Compound & Symmetry & System & Functional & Linear specific heat coefficient γ [mJ/(mol K²)] \\
\hline
Mo4W & P-1 & - & PBEsol+DMFT & 6.970 \\
orthorhombic TaPt2Ni & Pmmn & (100) facet, 4.4-Å-thick slab & PBEsol+DMFT & 12.160 \\